Calculated properties

Within PBEsol+DMFT, the (10-10) surface of CsVI3 in P63/mmc (20.7 Å film) (remark: not the ground state) is found to have a long-time d-shell moment in the paramagnet (maximum over sites) of 3.003 μB and a largest instantaneous d-shell moment m_inst of 3.089 μB.
Vanadium incorporated on the tungsten sublattice (site 3 of 4) in trigonal W₄Cr₃CN₆ in P3m1, No. 156 (25% V doping) was studied in PBEsol+DMFT, where its long-time d-shell moment in the paramagnet (maximum over sites) equals 1.665 μB and its largest instantaneous d-shell moment m_inst equals 2.513 μB.
Within PBEsol+DMFT, a sheet of TiMn2S6 in C2/m (1 layer) is found to have a long-time d-shell moment in the paramagnet (maximum over sites) of 3.134 μB and a largest instantaneous d-shell moment m_inst of 3.372 μB.
Within PBEsol+DMFT, tetragonal Cr₂HfN in P4/nmm, No. 129 (in the HfV₂N lattice) is found to have a long-time d-shell moment in the paramagnet (maximum over sites) of 0.553 μB, a largest instantaneous d-shell moment m_inst of 2.214 μB and a mass enhancement m*/m of 1.637.
Within PBEsol+DMFT, orthorhombic Mo₂Ta in Cmcm, No. 63 is found to have a long-time d-shell moment in the paramagnet (maximum over sites) of 0.064 μB, a largest instantaneous d-shell moment m_inst of 1.746 μB and a mass enhancement m*/m of 1.062.
Within PBEsol+DMFT, NiAs-type chromium(II) telluride in P6₃/mmc, No. 194 is found to have a long-time d-shell moment in the paramagnet (maximum over sites) of 3.809 μB and a largest instantaneous d-shell moment m_inst of 3.973 μB.
Within PBEsol+DMFT, InNi2Ga in P4/mmm is found to have a long-time d-shell moment in the paramagnet (maximum over sites) of 0.040 μB, a largest instantaneous d-shell moment m_inst of 0.949 μB and a mass enhancement m*/m of 1.231.
A neutral iron-on-manganese antisite defect in tetragonal Al₂FeMn in I4̄m2, No. 119 (36 atoms/cell) was studied in PBEsol+DMFT, where its long-time d-shell moment in the paramagnet (maximum over sites) equals 2.761 μB and its largest instantaneous d-shell moment m_inst equals 3.097 μB.
A (110)-oriented surface of cubic Rh₂MnSc in Fm3̄m, No. 225 (film 6.5 angstroms in thickness) was studied in PBEsol+DMFT, where its long-time d-shell moment in the paramagnet (maximum over sites) equals 4.027 μB and its largest instantaneous d-shell moment m_inst equals 4.115 μB.
MgMoRuIr in F-43m was studied in PBEsol+DMFT, where its long-time d-shell moment in the paramagnet (maximum over sites) equals 0.292 μB, its largest instantaneous d-shell moment m_inst equals 1.808 μB and its mass enhancement m*/m equals 1.200.
Within PBEsol+DMFT, orthorhombic Cu₃BaO₄ in Cmmm, No. 65 (uniaxially strained by -0.75% along [100]) is found to have a long-time d-shell moment in the paramagnet (maximum over sites) of 0.444 μB, a largest instantaneous d-shell moment m_inst of 0.905 μB and a mass enhancement m*/m of 3.007.
Within PBEsol+DMFT, monoclinic PdNi₂Co₄Fe in Pm, No. 6 is found to have a long-time d-shell moment in the paramagnet (maximum over sites) of 2.341 μB and a largest instantaneous d-shell moment m_inst of 2.656 μB.